Simulation summary

Task: estimate the DFT-r2SCAN result for tetragonal Ir-Pd-In compound IrPd₃In₄ [P4/mmm].
Answer: In 5p PDOS per atom integrated over occupied states 2.1 and occupied In 5p band centre relative to EF -4.20 eV

Q: What does DFT-r2SCAN give for LaIr2Al5 [Immm]?
A: The Al 3p PDOS per atom integrated over occupied states is 2.1 and the occupied Al 3p band centre relative to EF is -3.57 eV.

Task: estimate the DFT-r2SCAN result for monoclinic calcium yttrium scandium selenide CaYSc₂Se₄ [P2/m].
Answer: Y 4d PDOS per atom integrated over occupied states 2.2, Sc 3d PDOS per atom integrated over occupied states 1.9, occupied Sc 3d band centre relative to EF -3.13 eV, Se 4p PDOS per atom integrated over occupied states 4.9 and occupied Se 4p band centre relative to EF -5.08 eV

Q: What does DFT-r2SCAN give for monoclinic BaGeN [C2/m]?
A: The N 2p PDOS per atom integrated over occupied states is 3.6 and the occupied N 2p band centre relative to EF is -5.82 eV.